First-principles data

According to r2SCAN meta-GGA, tetragonal Ti4CrRh3 in No. 123 has a T_ord (mean field) of 638 K and a Curie-Weiss temperature θ_CW of 638 K.
At the r2SCAN meta-GGA level, monoclinic Na3FeO3 in No. 14 shows a T_ord (mean field) of 741 K, a Curie-Weiss temperature θ_CW of -738 K, a magnon bandwidth of 81 meV and a fastest spin-wave speed of 37 km/s.